Compound	Symmetry	Functional	Theoretical band gap [eV]
sodium radium tin sulfide Na$_2$RaSnS$_4$	I-42m	hybrid DFT (HSE06)	3.52
ordered AlP$_{0.4}$As$_{0.2}$Sb$_{0.4}$	I-4m2	DFT (r2SCAN)	1.10